* hexagonal HfSe in P-6m2: DFT-r2SCAN elastic constant (C11) 205 GPa, elastic constant (C12) 86.6 GPa, elastic constant (C13) 101 GPa, elastic constant (C33) 252 GPa, elastic constant (C44) 130 GPa
* 1T-NbS<sub>2</sub> in P-3m1: r2SCAN+rVV10 elastic constant (C11) 164 GPa, elastic constant (C12) 37.3 GPa, elastic constant (C13) 12.2 GPa, elastic constant (C33) 50.5 GPa, elastic constant (C44) 16.1 GPa, elastic constant (C14) -6.9 GPa
* high-pressure Ama2 LiBH<sub>4</sub>: DFT-r2SCAN elastic constant (C11) 42.4 GPa, elastic constant (C12) 7.2 GPa, elastic constant (C13) 6.8 GPa, elastic constant (C22) 27.6 GPa, elastic constant (C23) 20.6 GPa, elastic constant (C33) 23.9 GPa
* orthorhombic LaYGe<sub>2</sub> in Amm2: DFT-r2SCAN elastic constant (C44) 44.7 GPa, elastic constant (C55) 32.5 GPa, elastic constant (C66) 78.0 GPa
* hexagonal La<sub>2</sub>Pt<sub>3</sub>Ga<sub>6</sub> in P-62m: DFT-r2SCAN elastic constant (C11) 145 GPa, elastic constant (C12) 92.0 GPa, elastic constant (C13) 79.4 GPa, elastic constant (C33) 129 GPa, elastic constant (C44) 25.9 GPa
* orthorhombic Cs<sub>2</sub>HgCl<sub>4</sub> in Pnma: r2SCAN+rVV10 elastic constant (C11) 37.8 GPa, elastic constant (C12) 9.4 GPa, elastic constant (C13) 7.7 GPa, elastic constant (C22) 22.5 GPa, elastic constant (C23) 9.3 GPa, elastic constant (C33) 14.9 GPa
* rhombohedral La<sub>2</sub>NiPt<sub>6</sub>B in R-3m: DFT-r2SCAN elastic constant (C11) 242 GPa, elastic constant (C12) 116 GPa, elastic constant (C13) 128 GPa, elastic constant (C33) 187 GPa, elastic constant (C44) 53.9 GPa, elastic constant (C14) -23.3 GPa
* Sc4Rh7Ge6 in Im-3m: DFT-r2SCAN elastic constant (C11) 283 GPa, elastic constant (C12) 107 GPa, elastic constant (C44) 96.2 GPa
* rhombohedral K<sub>3</sub>Au<sub>3</sub>Bi<sub>2</sub> in R-3m: r2SCAN+rVV10 elastic constant (C11) 39.6 GPa, elastic constant (C12) 15.6 GPa, elastic constant (C13) 15.8 GPa, elastic constant (C33) 46.8 GPa, elastic constant (C44) 13.0 GPa, elastic constant (C14) -5.3 GPa
* triclinic C<sub>8</sub>H<sub>6</sub>CrO<sub>4</sub> in P-1: r2SCAN+rVV10 elastic constant (C24) 0.9 GPa, elastic constant (C25) 0.6 GPa, elastic constant (C26) 1.6 GPa, elastic constant (C34) -0.9 GPa, elastic constant (C35) 1.3 GPa, elastic constant (C36) -0.3 GPa
* rhombohedral Y<sub>6</sub>RuO<sub>12</sub> in R-3: DFT-r2SCAN elastic constant (C15) 7.7 GPa
* BaCu(SO4)2 in P-1: DFT-r2SCAN elastic constant (C24) -1.4 GPa, elastic constant (C25) -2.5 GPa, elastic constant (C26) 1.0 GPa, elastic constant (C34) -15.3 GPa, elastic constant (C35) -4.1 GPa, elastic constant (C36) 1.7 GPa
* monoclinic FeGeSe in P2<sub>1</sub>/c: DFT-r2SCAN elastic constant (C46) 0.6 GPa
* monoclinic TlV<sub>5</sub>S<sub>8</sub> in Cm: DFT-r2SCAN elastic constant (C11) 115 GPa, elastic constant (C12) 34.8 GPa, elastic constant (C13) 39.4 GPa, elastic constant (C22) 145 GPa, elastic constant (C23) 41.0 GPa, elastic constant (C33) 115 GPa
* monoclinic CrPSe<sub>3</sub>S in C2/m: r2SCAN+rVV10 elastic constant (C44) 5.3 GPa, elastic constant (C55) 15.3 GPa, elastic constant (C66) 45.8 GPa, elastic constant (C15) 2.4 GPa, elastic constant (C25) 5.5 GPa, elastic constant (C35) -2.6 GPa
* SrPt6P2 in Pa-3: DFT-r2SCAN elastic constant (C11) 253 GPa, elastic constant (C12) 149 GPa, elastic constant (C44) 53.0 GPa